Calculated properties

| crystal | symmetry | method | remark | result |
|---|---|---|---|---|
| Ba₂Mn₄Pb₃Ge | Amm2, orthorhombic | MACE-MPA-0 (machine-learned potential) | not the ground state | unit cell volume (20 atoms) 527.1 Å³; volume per atom 26.35 Å³ |
| O2ClF | Cc | rev-vdW-DF2 | doubtful: two programs disagree under rev-vdW-DF2 | conventional cell volume (16 atoms) 251.9 Å³ |
| HfIrCuIn | F-43m | AM05 | - | volume of the conventional unit cell 261.2 Å³; number of formula units Z 4 |
| WMn₂Al | Fm3̄m, cubic | r2SCAN | doubtful | cell volume (Z = 4) 226.6 Å³ |
| Pd₆Zn₂P | P6̄2m, hexagonal | r2SCAN | - | volume of the unit cell 130.1 Å³; number of formula units Z 1 |
| full-Heusler MnCo₂Al | - | MACE-MPA-0 (machine-learned potential) | - | conventional cell volume 187.3 Å³; number of formula units Z 4 |
| NiSn₂ | Fm3̄m, cubic | OFR2 | - | volume of the conventional unit cell 238.3 Å³; number of atoms in the cell 12; volume per atom 19.86 Å³ |
| trirutile Li₂TiF₆ | - | LDA | - | unit-cell volume (18 atoms) 179.7 Å³ |
| CdV2O6 | Fm-3m | PBE | - | cell volume V 415.3 Å³; number of atoms in the cell 36; volume per atom 11.54 Å³ |
| Y₄ON₃ | Pm3̄m, cubic | r2SCAN | - | unit cell volume (Z = 1) 115.1 Å³ |
| elpasolite Cs2NaBiF6 | Fm-3m | PBEsol | - | cell volume V (40 atoms) 764.8 Å³; volume per atom 19.12 Å³ |
| BiSeBr | Pnma, orthorhombic | PBE+D3 | doubtful: it relaxed to a cell whose proportions differ from the given one's by over 8% | unit cell volume (12 atoms) 368.5 Å³ |
| BiAsS₃ | Pnma, orthorhombic | r2SCAN+rVV10 | doubtful: it relaxed to a cell whose proportions differ from the given one's by over 8% | unit cell volume (20 atoms) 469.3 Å³; volume per atom 23.46 Å³ |
| Pt₂TiGe | I4/mmm, tetragonal | r2SCAN | - | conventional cell volume (Z = 4) 243.5 Å³; volume per atom 15.22 Å³ |
| Ru4Ag2CuNi5 | Cm | PBEsol | - | unit cell volume (24 atoms) 304.4 Å³ |
| SrPdSi3 | Fmm2 | PBEsol | - | conventional cell volume 363.3 Å³; number of atoms in the cell 20 |
| PdPtSi₂ | Pmc2₁, orthorhombic | TM | - | unit-cell volume (8 atoms) 117.0 Å³ |
| MoI₃ | P6₃/mcm, hexagonal | r2SCAN+U+rVV10 | - | unit cell volume 300.1 Å³; number of formula units Z 2 |
| Ti₂WRh | P4/mmm, tetragonal | PBEsol | - | unit cell volume 59.77 Å³; number of atoms in the cell 4 |
| MnFeCoNi₅ | P4/mmm, tetragonal | PBEsol | - | unit-cell volume 85.58 Å³; number of formula units Z 1 |
| BaAgAuSe₂ | Cmme, orthorhombic | r2SCAN | - | cell volume 514.3 Å³; number of formula units Z 4 |
| AlInB₂O₆ | R3̄, rhombohedral | AM05 | - | unit cell volume (hexagonal axes) 275.6 Å³; number of formula units Z 3; volume per atom 9.188 Å³ |
| tetragonal BaTiO₃ | - | r2SCAN | - | unit-cell volume (5 atoms) 64.90 Å³ |
| Ta₂Zn₃Al₁₄Ge | P2₁/m, monoclinic | r2SCAN | - | unit-cell volume (40 atoms) 631.6 Å³; volume per atom 15.79 Å³ |
| ordered Mg₂In₂.₅Ga₀.₅ | P1̄, triclinic | r2SCAN+D3(BJ)-ATM | - | unit cell volume (10 atoms) 221.9 Å³; volume per atom 22.19 Å³ |
| CaLaIrIn | Amm2, orthorhombic | r2SCAN | - | unit cell volume 215.9 Å³; number of atoms in the cell 8 |
| Zr₆Co₃RuSn₆ | P6̄, hexagonal | r2SCAN | - | unit-cell volume (16 atoms) 308.6 Å³ |
| Ag7AuGe2Sb | Cm | HSE06 | - | volume of the unit cell 405.3 Å³; number of atoms in the cell 22 |
| CdHg₂MgS₄ | Cm, monoclinic | MACE-MPA-0 (machine-learned potential) | - | cell volume V 414.5 Å³; number of formula units Z 2 |
| Cs₃H₂F | I4/mmm, tetragonal | r2SCAN | - | unit cell volume 360.8 Å³; number of formula units Z 2; volume per atom 30.07 Å³ |
| La₂Co₂O₃S₂ | I4/mmm, tetragonal | mBEEF | not the ground state | unit cell volume 287.7 Å³; number of formula units Z 2; volume per atom 15.99 Å³ |
| VAu₃ | P4/nmm, tetragonal | MS0 | doubtful: it relaxed to a cell whose proportions differ from the given one's by over 8% | conventional cell volume 127.7 Å³; number of formula units Z 2; volume per atom 15.96 Å³ |